Ti3O4F (Immm)
functional: r2SCAN, for the best-conducting or the mean polarisation
lowest plasmon energy (best-conducting or mean polarization): 2.79 eV

Ti5Si3B (P6_3/mcm)
functional: r2SCAN, for the best-conducting or the mean polarisation
remark: above a zero of ε1 at 1.21 eV that is too damped to count
lowest plasmon energy (best-conducting or mean polarization): 18.37 eV

HfNbSn (I4/mmm)
functional: r2SCAN+rVV10, for the best-conducting or the mean polarisation
remark: above a zero of ε1 at 1.19 eV that is too damped to count
lowest plasmon energy (best-conducting or mean polarization): 18.01 eV

BiSc2As (R-3m)
functional: r2SCAN+rVV10, for the best-conducting or the mean polarisation
remark: above a zero of ε1 at 0.53 eV that is too damped to count
lowest plasmon energy (best-conducting or mean polarization): 16.22 eV

Cu5Al9TiS20 (R-3m), wavelength: 555, thickness: 200
functional: r2SCAN, for the best-conducting or the mean polarisation
remark: above a zero of ε1 at 1.35 eV that is too damped to count
lowest plasmon energy (best-conducting or mean polarization): 20.01 eV

ScInO (R-3m)
functional: r2SCAN, for the best-conducting or the mean polarisation
remark: above a zero of ε1 at 1.32 eV that is too damped to count
lowest plasmon energy (best-conducting or mean polarization): 12.60 eV

CoNb5 (Cmmm)
functional: r2SCAN+rVV10, for the best-conducting or the mean polarisation
lowest plasmon energy (best-conducting or mean polarization): 13.46 eV

ZnBaSbP (P4/nmm)
functional: r2SCAN, for the best-conducting or the mean polarisation
remark: above a zero of ε1 at 2.12 eV that is too damped to count
lowest plasmon energy (best-conducting or mean polarization): 12.65 eV

Hf31C16N16 (R3m), wavelength: 633, thickness: 10
functional: r2SCAN, for the best-conducting or the mean polarisation
lowest plasmon energy (best-conducting or mean polarization): 1.80 eV

AlZr4Ge (I422)
functional: r2SCAN, for the best-conducting or the mean polarisation
remark: above a zero of ε1 at 1.47 eV that is too damped to count
lowest plasmon energy (best-conducting or mean polarization): 16.69 eV